HSE06 + SOC run on Heusler Ru2TiSn (space group Fm-3m, cubic), electron transport finished: maximum S²σ/τ at 300 K = 46 ×10¹⁰ W/(m K² s), maximum S²σ/τ at 600 K = 86 ×10¹⁰ W/(m K² s), maximum S²σ/τ at 900 K = 110 ×10¹⁰ W/(m K² s)
r²SCAN run on Cu2TiTe3 (space group C2/m, monoclinic) finished: shear elastic modulus = 27.5 GPa, Young's modulus = 68.7 GPa, Poisson's ratio (μ) = 0.25, ρ_calc = 6.51 g/cm3, bulk modulus = 43.7 GPa, universal anisotropic index = 0.36